compound; space group; functional; result
In2 Mg3 Se6; #146; r2SCAN+rVV10; "volume of the conventional unit cell (hexagonal axes) 913.1 Å³; number of formula units Z 3"
La2BeGeO6; Fm-3m; HSE06 hybrid DFT; "unit cell volume (40 atoms) 422.4 Å³; volume per atom 10.56 Å³"